Simulation summary

CoPdRh2O6 (Cmmm) by r2SCAN+U => lightness (L*) 61, a* -5, b* (CIELAB color) -7, CIE 1976 a,b chroma 9
Mg2CdZnS4 (#160) by PBEsol+D3(BJ) => theoretical band gap E_g 1.03 eV
Zn2PN3 (100)/ZnO (10-10) interface by r2SCAN+rVV10 => work of separation 1.42 J m⁻², closest atomic contact across the interface 1.98 Å, interface dipole potential -0.602 eV
Ba4RhGa3 (#25) by r²SCAN => wavelength at the reflectance minimum 480 nm, dip reflectance 46 %
BaZrO3 (#140), conduction-band electrons by HSE06 + SOC => (PF/τ)_max (300 K, abs(S) ≥ 100 μV/K) 12 ×10¹⁰ W/(m K² s)
Mg2Ni3P (R-3m) by r²SCAN => ħω_p 5.0 eV, root-mean-square Fermi velocity 0.49 ×10⁶ m/s, Allen–Dynes logarithmically averaged phonon energy 23 meV, Allen–Dynes root-mean-square phonon frequency ω_2 26 meV, λ⟨(ħω)²⟩ 230 meV², phonon energy at 50% of the integrated e-ph coupling strength λ 23 meV
GdLu2H3O3 (#44) by PBEsol, at the ground state's structure => estimated E_C − E_5d(Ce³⁺) 0.77 eV
Sr3Pd7In2 (#166) by r²SCAN => hyperbolic spectral bandwidth Δ(ħω) 0.00 eV, interband ε_2 averaged over 800–2500 nm 32
C10H6N2O4 (#2) by r2SCAN+rVV10 => hole effective mass along the a axis 2.0 m₀, hole mass 18° off the (010) normal 20 m₀, hole mass along an axis tilted 14° from [01−1] 42 m₀
Hf2VS2Se4 (P3m1), on the lattice of Hf2TaS2Se4 by rev-vdW-DF2 => D(E) averaged from about 0.2 eV below to about 0.2 eV above E_F 0.305 states/eV per atom, spin polarization near the Fermi level 78.57 %, max. atomic spin moment m_s 1.218 μB
RbUH2Br8 (#2) by r2SCAN+rVV10 => formation energy from the elements -1.15 eV per atom
TlSbP2S6 (#4), As-on-S substitution, Wyckoff position 2a at (0.17, 0.41, 0.52), chemical potentials most favourable to the defect by r2SCAN+rVV10 with HSE06 band edges => E_f(q = -1, E_F = E_VBM) 1.65 eV, E_f(q = -2, E_F = E_VBM) 3.91 eV, E_f(q = -3, E_F = E_VBM) 6.19 eV
Ca2ZrTiSi2O10 (P-1) by r²SCAN => root mean square displacement (RMSD) of Ti along the crystallographic a axis at 298 K 0.067 Å, Ti rms displacement from equilibrium along b, ⟨u_b²⟩^(1/2), at 298 K 0.065 Å, rms thermal displacement of Ti atoms parallel to c at 298 K 0.063 Å, root mean square displacement (RMSD) of Si along the crystallographic a axis at 298 K 0.061 Å, Si rms displacement from equilibrium along b, ⟨u_b²⟩^(1/2), at 298 K 0.057 Å, rms thermal displacement of Si atoms parallel to c at 298 K 0.072 Å
Sr2CoGa3 (#194) by r²SCAN => largest sphere-integrated spin magnetic moment 1.64 μB, min E(other magnetic orders) − min E(altermagnetic orders) -1.4 meV per magnetic atom
rhombohedral BiI3 (R-3), at 300 K by r2SCAN+rVV10 => intragranular κ_lat along the a axis (grain size 100 nm) 0.51 W/m-K, lattice thermal conductivity along the b axis within a single 100 nm grain 0.51 W/m-K, c-axis κ_ph within one 100 nm crystallite 0.26 W/m-K
Zn2Ga3 (#12) by r²SCAN => Zn 3d contribution to N(E_F) in states per eV per Zn atom 0.011, Ga 4s contribution to N(E_F) in states per eV per Ga atom 0.13, Ga 4p contribution to N(E_F) in states per eV per Ga atom 0.28
V5NiRu6 (Immm) by r²SCAN (remark: metallic, and in good metals electrons carry most of the heat) => bulk/shear modulus ratio 2.82, compressional wave velocity 6.21 km s⁻¹, transverse sound velocity 3.04 km s⁻¹, average speed of sound 3.42 km s⁻¹, characteristic Debye temperature Θ 431 K, minimum phonon thermal conductivity 1.2 W/m-K
C3H9Cl3GaOP (#9) by r2SCAN+rVV10 and r2SCAN => maximum longitudinal piezoelectric coefficient e_33* 0.21 C m⁻², absolute hydrostatic piezoelectric constant d_h 9.1 pC/N
TeSe (#139), (001)-oriented surface, Se termination above Te by r2SCAN+rVV10 => vacuum work function 5.15 eV
BeHgGe2P4 (#42) by HSE06 => density 5.073 g cm⁻³, nearest-neighbor distance averaged over all atoms 2.249 Å
Li3VOF5 (#1), Cr-on-vanadium substitution, 1 out of 4 by r²SCAN (remark: doubtful) => substitutional energy 2.09 eV
SnTaS2 (#194) by r2SCAN+rVV10 => principal plasma energy ratio ħω_p,mid/ħω_p,max 1, solar absorption efficiency of a flat surface 48 %, luminous transmittance in daylight (10 nm film) 49 %, −ε_1/ε_2 at 633 nm 0.23, reflectance at 633 nm 51 %, reflectance difference between polarizations at 633 nm 20 points
Mg2TaMoO6 (#11) by r2SCAN+U => hole effective mass along b 2.3 m₀, m* of holes at 12° from the normal to (001) 6.9 m₀, hole effective mass m_h* at 12° from [100] 20 m₀
O1-NiO2 (#164), Ni 2p core level, reference: NiAl, in space group 221 by r²SCAN => binding energy below the valence band edge 854.54 eV, chemical shift of the core level 1.74 eV, initial-state CLS 1.20 eV, final-state relaxation component of ΔBE 0.53 eV
Sc2GeI2 (#166) by r2SCAN+rVV10 shifted to the HSE06 gap => theoretical absorption onset relative to the band gap 0.77 eV, E_onset (direct absorption, α = 10/μm) 1.21 eV, ideal solar cell efficiency η (thickness L = 0.5 μm, direct absorption) 5.7 %
La10Bi8O27 (P1) by r²SCAN => magnetization M 0.00 μB per atom
Tl2AgCdBr5 (#36) by r2SCAN+rVV10 => formation energy relative to the convex hull 24 meV per atom, cohesive energy 2.71 eV per atom, density 6.37 g cm⁻³, formation energy E_f calculated with spin–orbit coupling (SOC) -0.822 eV per atom
CoAg6Sn (#157) by r²SCAN => density 9.84 g cm⁻³, formation energy ΔE_cp relative to the most competing phases 43 meV per atom, cohesive energy 3.11 eV per atom, electronic DOS g(E_F) 0.32 per eV per atom
NiPd6Au (P4/mmm) by r²SCAN => magnetization M 0.35 μB per atom
SrAu2Sb2 (#11) by r2SCAN+rVV10 => ρλ along the worst axis 61.2 ×10⁻¹⁶ Ω m²
CuAgAsO3 (#7) by BEEF-vdW => effective mass of electrons 2.11 m₀
MoNi6Al (P4/mmm) by r²SCAN => bare intraband plasma frequency ħω_p 2.77 eV, lowest unscreened intraband plasma energy over electric-field directions 2.29 eV, first (lowest) plasmon energy 13.15 eV, −ε_1/ε_2 at 633 nm 0.27, solar absorptance of an opaque sample 34 %, luminous transmittance of a 10 nm thick film 12 %